{"compound": "platinum tin sulfide PtSnS", "space_group": "P2_13, #198", "system": "carriers: both", "method": "PBEsol, with the gap widened to HSE06's", "electronic dielectric constant with a scissor shift to the HSE06 band gap": 18.1, "static permittivity εs (HSE06-corrected band gap)": 25.7}